First-principles data

CaBi (space group C2/m) | r2SCAN | total magnetic moment: 0.00 μB per formula unit
ZnMn2(BO3)2 (space group P21212) | r2SCAN | total magnetic moment: 0.00 μB per formula unit
Li₆MnV₂F₁₈ (space group P1) | r2SCAN (remark: another spin order may be lower) | total magnetic moment: 3.00 μB per formula unit
Zn₃Al₂SeS₅ (space group R3) | r2SCAN | total magnetic moment: 0.00 μB per formula unit
Li₃Cd₂SbO₆ (space group Fddd) | r2SCAN | total magnetic moment: 0.00 μB per formula unit
η-Ti₄Ni₂O | r²SCANh | total magnetic moment: 3.11 μB per formula unit
1T-vanadium ditelluride (space group P3̄m1) | PBE (remark: other calculations of this phase find no net moment) | total magnetic moment: 0.68 μB per formula unit
Fe₃Pt₄Ga (space group Pmmm) | PBEsol | total magnetic moment: 9.66 μB per formula unit
FePtNi₆ (space group Fm3̄m) | TPSS (remark: another spin order may be lower) | total magnetic moment: 6.95 μB per formula unit
cubic LiWO₃ (space group Pm3̄m) | r2SCAN | total magnetic moment: 0.00 μB per formula unit
NaVO₂(OH)₂ (space group Fdd2) | r2SCAN | total magnetic moment: 0.00 μB per formula unit
RbMo2HgSb5 (space group I4/mcm) | r2SCAN | total magnetic moment: 0.00 μB per formula unit
Ru₅Co (space group P3̄m1) | PBE (remark: another spin order may be lower) | total magnetic moment: 1.16 μB per formula unit
BaSrTiMnSe₆ (space group P3m1) | LAK (remark: another spin order may be lower) | total magnetic moment: 3.03 μB per formula unit
Mg2AlCr3S8 (space group R-3m) | r2SCAN | total magnetic moment: 0.00 μB per formula unit
YTiH₆ (space group Fm3̄m) | revTPSS (remark: another spin order may be lower) | total magnetic moment: 1.00 μB per formula unit
ZrCrSi₂ (space group Immm) | r2SCAN | total magnetic moment: 0.00 μB per formula unit
Co₅Pb (space group Cmmm) | LDA (remark: another spin order may be lower) | total magnetic moment: 5.97 μB per formula unit
Ca₂PdCu (space group P2₁/m) | r2SCAN | total magnetic moment: 0.00 μB per formula unit
Pd₅Se (space group C2/m) | r2SCAN | total magnetic moment: 0.00 μB per formula unit
stannite Cu2ZnGeS4 (space group I-42m) | r²SCAN+rVV10 | total magnetic moment: 0.00 μB per formula unit
In2NbCl6 (space group P21/c) | r²SCAN+rVV10 | total magnetic moment: 0.00 μB per formula unit
PrRuO₄ (space group P2₁/c) | r²SCAN+U (remark: 4f moments left out) | total magnetic moment: 0.00 μB per formula unit
UCuGa (space group P63/mmc) | PBEsol+D3(BJ)-ATM (remark: other calculations of this phase find no net moment) | total magnetic moment: 2.45 μB per formula unit
BiMnO₃ (bismuth manganite) (space group Pm3̄m) | r²SCAN+rVV10 (remark: another spin order may be lower) | total magnetic moment: 3.84 μB per formula unit
monoclinic strontium chromate | r²SCAN+rVV10 | total magnetic moment: 0.00 μB per formula unit
MnNi5Pd2 (space group I4/mmm) | r2SCAN (remark: another spin order may be lower) | total magnetic moment: 7.60 μB per formula unit
CuFePCl (space group Pmm2) | LDA | total magnetic moment: 0.00 μB per formula unit
LiB6 (space group Pm-3m) | r2SCAN | total magnetic moment: 0.00 μB per formula unit
Ag₂BiCuO₄ (space group P1) | r2SCAN | total magnetic moment: 0.00 μB per formula unit
VF₂ (vanadium(II) fluoride) (space group Pbca) | r2SCAN | total magnetic moment: 0.00 μB per formula unit
TiCo₄BeGa₂ (space group P4/mmm) | r2SCAN | total magnetic moment: 0.00 μB per formula unit